Q: What does r²SCAN+rVV10 give for NdHg(110) on ScAl3(100)?
A: The work of separation is 2.19 J/m², the shortest distance across is 2.76 Å and the contact potential is -0.90 eV.

Task: estimate the r²SCAN+rVV10 result for SrV2O6(001) on BaSnO3(110).
Answer: work of separation 1.21 J/m², shortest distance across 1.77 Å and interface dipole 0.628 eV

Q: What does r²SCAN+rVV10 give for GaS(0001) on Te(10-10)?
A: The work of separation is 0.227 J/m², the shortest distance across is 3.47 Å and the interface dipole is -0.0233 eV.

Q: What does r²SCAN+rVV10 give for FeCo(110) on Ta2C(0001)?
A: The work of separation is 5.37 J/m², the shortest distance across is 2.48 Å and the contact potential is 0.152 eV.

Q: What does r²SCAN+rVV10 give for Fe(110)/anti-CdI2-structured Ta2C(01−12)?
A: The work of separation is 3.25 J/m², the work of adhesion (at most twice the metal's surface energy) is 3.25 J/m², the contact angle is 82 degrees and the spacing is 1.73 Å.

Q: What does r²SCAN+rVV10 give for Mo3Ga(111) on V2O5(001) (remark: this method failed a lab check: work of separation)?
A: The work of separation is 3.03 J/m².

Task: estimate the r²SCAN+rVV10 result for Nb5Se4(110) on Ag2SiO3(001) (remark: this method failed a lab check: work of separation).
Answer: work of separation 1.51 J/m²

Task: estimate the r²SCAN+rVV10 result for KCl(100) on ZnTe(100).
Answer: work of separation 0.344 J/m², shortest distance across 2.50 Å and interface dipole -1.39 eV

Q: What does r²SCAN+rVV10 give for Cmc21 Si2N2O(010) on Pbcn AlTaO4(010)?
A: The work of separation is 2.90 J/m², the shortest distance across is 1.72 Å and the interface dipole is 1.67 eV.

Task: estimate the r²SCAN+rVV10 result for Ni(111)/TiO2(001) (brookite type) (remark: this method failed a lab check: a work of adhesion's change between two substrates).
Answer: work of separation 1.48 J/m², work of adhesion (at most twice the metal's surface energy) 1.48 J/m² and contact angle 114 degrees
Experiment gives Ni on TiO2 a work of adhesion of 1.76 J/m² (liquid metal, sessile drop).

Q: What does r²SCAN+rVV10 give for Ta(100) on NdZn(100)?
A: The work of separation is 3.45 J/m², the shortest distance across is 2.64 Å and the contact potential is -0.09 eV.

Task: estimate the r²SCAN+rVV10 result for AlAs(110) on CuSbS2(001).
Answer: work of separation 0.613 J/m², shortest distance across 2.25 Å and interface dipole 0.312 eV

Q: What does r²SCAN+rVV10 give for Zr(0001) on NbSb2(10-1)?
A: The work of separation is 2.63 J/m², the shortest distance across is 2.67 Å and the contact potential is -0.44 eV.

Task: estimate the r²SCAN+rVV10 result for Pnma CaZrO3(010) on P4/nmm BiOI(001).
Answer: work of separation 0.38 J/m², shortest distance across 3.34 Å and interface dipole 0.67 eV

Q: What does r²SCAN+rVV10 give for YMg(100) on SnSe(010) (Cmcm) (remark: this method failed a lab check: work of separation)?
A: The work of separation is 2.88 J/m².

Q: What does r²SCAN+rVV10 give for P4/mmm TiAl(101) on P-3m1 SrMg2As2(0001), fit 3 (remark: this method failed a lab check: work of separation)?
A: The work of separation is 1.25 J/m².

Task: estimate the r²SCAN+rVV10 result for TaB(010) on Ti5Si3(10-11), fit 2.
Answer: work of separation 5.18 J/m², shortest distance across 2.47 Å and contact potential 0.922 eV

Task: estimate the r²SCAN+rVV10 result for F-43m InSb(100) on I41/amd Mg2NF(001).
Answer: work of separation 0.63 J/m², shortest distance across 2.28 Å and interface dipole 1.40 eV

Task: estimate the r²SCAN+rVV10 result for P42/mnm MgSb2O6(100) on F-43m ErNiSb(110).
Answer: work of separation 2.90 J/m², shortest distance across 2.00 Å and interface dipole 2.43 eV

Q: What does r²SCAN+rVV10 give for P-6m2 WN(0001) on Pm-3m LiTl(111)?
A: The work of separation is 3.68 J/m², the shortest distance across is 1.97 Å and the contact potential is 4.04 eV.

Q: What does r²SCAN+rVV10 give for CdSnAs2(110) on WSe2(0001)?
A: The work of separation is 0.26 J/m², the shortest distance across is 3.34 Å and the interface dipole is 0.06 eV.

Q: What does r²SCAN+rVV10 give for R-3 Mo3Te4(10-11) on R-3 ZnPtF6(01-12) (remark: this method failed a lab check: work of separation)?
A: The work of separation is 0.57 J/m².

Q: What does r²SCAN+rVV10 give for Ru(0001)/anti-CdI2-structured Ta2C(0001)?
A: The work of separation is 6.19 J/m², the work of adhesion (at most twice the metal's surface energy) is 6.19 J/m², the contact angle is 25 degrees and the spacing is 2.26 Å.

Q: What does r²SCAN+rVV10 give for F-43m AlP(110) on P-4m2 AlInP2(112) [zincblende (110)]?
A: The work of separation is 2.12 J/m², the shortest distance across is 2.37 Å and the interface dipole is 0.10 eV.